| formula | symmetry | functional | result |
|---|---|---|---|
| L12 Pd₃Pt | - | EAM (force field) | cell volume V 58.51 Å³; number of atoms in the cell 4 |
| CdPbSSe | R3m | CHGNet 0.3.0 (machine-learned potential) | cell volume V (hexagonal axes) 303.8 Å³; number of formula units Z 3 |
| C₅TaTi₄ | I4/mmm | r²SCAN | cell volume V (Z = 2) 207.2 Å³ |
| Au₁₄BiCa₃ | P3m1 | r²SCAN | cell volume V (18 atoms) 364.7 Å³ |
| Sc4FeCo | P4/mmm | BEEF-vdW | cell volume V 113.2 Å³; number of formula units Z 1; volume per atom 18.87 Å³ |
| Mg4La2ZnHg3 | Amm2 | GGA-PBEsol | cell volume V 482.1 Å³; number of atoms in the cell 20 |
| SrHg2Ge2 | I4/mmm | PET-OMAD-S (machine-learned potential) | cell volume V 240.6 Å³; number of formula units Z 2; volume per atom 24.06 Å³ |
| Si₃Sn | P-3m1 | GGA-PBEsol | cell volume V 186.1 Å³; number of formula units Z 2 |
| CoFe₂ | Fmmm | PET-OMat-S (machine-learned potential) | cell volume V 137.6 Å³; number of formula units Z 4 |
| Cs₂F₆KTi | Fm-3m | r²SCAN | cell volume V (Z = 4) 753.2 Å³ |
| As₂PSbSi₂Zn₂ | C2 | PET-MAD-S 1.6+D3(BJ) (machine-learned potential) | cell volume V 348.7 Å³; number of formula units Z 2; volume per atom 21.80 Å³ |
| LaTe₃ (lanthanum tritelluride) | Cmcm | revPBE+D3 | cell volume V 485.4 Å³; number of formula units Z 4; volume per atom 30.34 Å³ |
| LaIrRh | Imma | HSEsol | cell volume V (12 atoms) 217.7 Å³ |
| Bi₄Cl₄S₂SeTe | Cm | PET-OMat-S+D3(BJ) (machine-learned potential) | cell volume V 709.2 Å³; number of formula units Z 2 |
| KNbTe₂ | P-6m2 | GGA-PBEsol | cell volume V 109.2 Å³; number of formula units Z 1; volume per atom 27.30 Å³ |
| AlN₂Ti | P4/nmm | MACE-MPA-0 (machine-learned potential) | cell volume V 73.10 Å³; number of formula units Z 2; volume per atom 9.138 Å³ |
| cubic barium titanate | - | GGA-PBE | cell volume V 65.98 Å³; number of atoms in the cell 5 |
| AlH₆La | R-3m | r²SCAN | cell volume V (hexagonal axes, 24 atoms) 232.6 Å³ |
| MnTe₈Ti | P422 | LDA | cell volume V 279.3 Å³; number of atoms in the cell 10; volume per atom 27.93 Å³ |
| chalcopyrite copper indium diselenide | - | GGA-PBEsol | cell volume V 385.8 Å³; number of atoms in the cell 16 |
| AcOSbSe₂ | P4/nmm | LDA | cell volume V 239.1 Å³; number of atoms in the cell 10 |
| cubic perovskite lead hafnate | - | GGA-PBEsol | cell volume V 69.81 Å³; number of atoms in the cell 5 |
| rhombohedral Al4C3 | R-3m | PET-MAD-S 1.6+D3(BJ) (machine-learned potential) | cell volume V (hexagonal axes, Z = 3) 239.1 Å³ |
| CuBr3 | R-3m | PET-OMat-S (machine-learned potential) | cell volume V (hexagonal axes) 326.9 Å³; number of atoms in the cell 12 |